First-principles data

r²SCAN predicts that Gd3ScO6 in R-3 has a net magnetization of 0.0 μ_B/atom.
r²SCAN gives AgInGa$_4$ in C2/m a number of electrons in occupied 4d states per Ag atom of 9.7, an E$_F$-referenced center of mass of the occupied Ag 4d partial DOS of -5.47 eV, a number of electrons in occupied 5s states per In atom of 1.3, an E$_F$-referenced center of mass of the occupied In 5s partial DOS of -4.54 eV, a number of electrons in occupied 5p states per In atom of 1.6 and an E$_F$-referenced center of mass of the occupied In 5p partial DOS of -3.95 eV.
r²SCAN gives Pd$_2$PtZn$_9$ in P$\bar{1}$ a density of electronic states at ε$_F$ of 0.21 per eV per atom.
r²SCAN predicts that SrTaO$_3$ in Pnma (remark: may be too low, without LO-TO splitting) has a maximum phonon frequency of 765 cm^-1.
GW (G0W0@r2SCAN) gives KLi3Ti2F12 in R-3c (start: r²SCAN) a computed VBM–CBM gap of 9.9 eV.
r²SCAN predicts that YCr$_2$Al$_{20}$ in Fd$\bar{3}$m has a volume dependence of the magnetic moment, ∂ln m/∂ln V of 3.02 and a hydrostatic bulk modulus of 93.2 GPa.
r2SCAN+rVV10 predicts that La$_3$Te$_2$S in C2/m has a mean imaginary dielectric constant ε₂ due to interband transitions at wavelengths of 800 to 2500 nm of 24.
r²SCAN predicts that ZrVMn in Amm2 has a resistivity–mean free path product along the worst axis of 38.1 ×10⁻¹⁶ Ω m².
r²SCAN predicts that DyIrSi$_3$ in I4mm has an imaginary part of the interband dielectric function at 0.5 eV of 26, an imaginary part of the interband dielectric function at 0.75 eV of 26, an imaginary part of the interband dielectric function at 1 eV of 35, an imaginary part of the interband dielectric function at 1.25 eV of 24, an imaginary part of the interband dielectric function at 1.5 eV of 24 and an imaginary part of the interband dielectric function at 2 eV of 24.
r²SCAN gives Ca$_3$Pd$_2$ in R$\bar{3}$ a σ$_{abs}$/V for a small spherical nanoparticle in water at λ = 400–700 nm of 35 μm²/μm³ and a σ$_{abs}$/V for a small spherical nanoparticle in water at λ = 700–1350 nm of 6.3 μm²/μm³.
r²SCAN predicts that NbSbO5 in C2/c has a highest LO frequency of the IR-active modes of 981 cm^-1.
r²SCAN predicts that Pt$_2$CdAl in P4/mmm (lattice fixed to that of Pt$_2$CdZn) has an electronic density of states near the Fermi level (within about 0.2 eV) of 0.328 states/eV per atom, a mean Fermi speed of 6.931 10⁵ m/s, a direction-averaged Drude plasma frequency of 6.633 eV, a Drude plasma frequency for light polarized in the basal plane of 6.132 eV, a ħω_p,c of 7.536 eV and a ⟨ρλ⟩ (orientational average) of 12.95 10⁻¹⁶ Ω m².
r2SCAN+U gives RbPb$_2$MoF$_8$ in P2/m a volume of 17 A^3/atom.
r²SCAN predicts that Ni6B2As in Immm has an average Bader volume of Ni of 10.0 Å³, an average Bader volume of B of 6.9 Å³ and an average Bader volume of As of 13.4 Å³.
rVV10 predicts that Sn substituting for Bi (SnBi) in Pt$_2$BiSe$_3$ in R$\bar{3}$m (1 of 4 replaced) has an electronic density of states near the Fermi level (within about 0.4 eV) of 0.456 states/eV per atom.
r2SCAN+rVV10 predicts that GaGeS$_3$ in C2/m has an effective mass of holes in the b direction of 0.65 m_e, a hole eff. mass (a direction) of 0.67 m_e and a hole effective mass perpendicular to the ab plane of 2.1 m_e.